DFT results

[HSE06+D3] PbMn2I6 (space group C2/m), 2D sheet, 1-layer: cleaving energy = 0.13 J/m²
[r²SCAN+D3(BJ)] NbSnS2Se2 (space group C2/m), 2D sheet, number of layers: 2: cleaving energy = 0.35 J/m²
[LDA] WSTe (space group R3m), sheet, 2 layers: cleaving energy = 0.33 J/m²
[rVV10] CaSn2Br6 (space group C2/m), 2D sheet, number of layers: 3: cleaving energy = 0.24 J/m²
[r²SCAN+D3(BJ)] CuAsF5 (space group C2/c), sheet, 1 layer (remark: not the ground state): cleaving energy = 0.29 J/m²
[r²SCAN+D3(BJ)] InSbS (space group C2/m), 2D sheet, number of layers: 4: cleaving energy = 0.33 J/m²
[rev-vdW-DF2] titanium dichloride (TiCl2) (space group C2/m), 2D sheet, 1-layer: cleaving energy = 0.25 J/m²
[vdW-DF3-opt1] zirconium disulfide (ZrS2) (space group R-3m), 2D sheet, number of layers: 3: cleaving energy = 0.29 J/m²
[PET-MAD-S 1.6+D3(BJ) (machine-learned potential)] chromium disulfide (CrS2) (space group R3m), 2D sheet, 1-layer: cleaving energy = 0.39 J/m²
[rVV10] zirconium ditelluride (ZrTe2) (space group R-3m), 2D sheet, 1-layer: cleaving energy = 0.38 J/m²
[r²SCAN+D3(BJ)] α-zirconium nitride chloride, 2D sheet, 1-layer: cleaving energy = 0.24 J/m²
[r²SCAN+rVV10] SnHfSe3 (space group P21/m), sheet, 1 layer: cleaving energy = 0.27 J/m²